Simulation summary

Task: estimate the PBEsol result for 2H-AgInO₂.
Answer: 298.15 K entropy 107.60 J/(mol K)

Q: What does PET-OMAD-S (machine-learned potential) give for tetragonal B₃As₂Sb [I-4m2, tetragonal]?
A: The 298.15 K entropy is 110.46 J/(mol K).

Q: What does PBEsol give for trigonal ScAl₂N₃ [P3m1, trigonal]?
A: The 298.15 K entropy is 76.50 J/(mol K).

Task: estimate the PBEsol result for rhombohedral ordered In₀.₅Ga₀.₅N [R3m, rhombohedral].
Answer: 298.15 K entropy 39.54 J/(mol K)

Experiment gives Ti (α, P63/mmc) at ambient pressure a standard entropy of 7.24 cal/(mol K) (298 K).
Task: estimate the PBEsol result for hexagonal Ti [P6/mmm, hexagonal] (under an applied pressure of 12 GPa).
Answer: 298.15 K entropy 27.77 J/(mol K)

Task: estimate the PBEsol result for trigonal ordered Mg₀.₅Cd₀.₅Te [P3m1, trigonal].
Answer: 298.15 K entropy 86.96 J/(mol K)

As measured, ZrB2 (P6/mmm) has a standard entropy of 35.9 J/(mol K) (298 K).
Q: What does PBEsol give for AlB2-type ZrB₂?
A: The 298.15 K entropy is 35.28 J/(mol K).

Q: What does PBEsol give for trigonal ordered Si₀.₅Sn₀.₅ [P3m1, trigonal]?
A: The 298.15 K entropy is 31.45 J/(mol K).

Q: What does PBEsol give for hexagonal WAl₅ [P6₃22, hexagonal]?
A: The 298.15 K entropy is 142.92 J/(mol K).

Task: estimate the PBEsol result for trigonal InAl₂N₃ [P3m1, trigonal].
Answer: 298.15 K entropy 88.44 J/(mol K)

Experiment gives SiO2 (stishovite, P42/mnm) at ambient pressure a standard entropy of 6.13 cal/(mol K) (298 K).
Q: What does PBEsol give for stishovite (SiO2) [P42/mnm] (at 4 GPa)?
A: The 298.15 K entropy is 24.771 J/(mol K).

As measured, PdTe (P63/mmc) has a standard entropy of 21.42 cal/(mol K) (298.15 K, low-temperature calorimetry).
Task: estimate the PBEsol result for kotulskite (PdTe).
Answer: 298.15 K entropy 87.70 J/(mol K)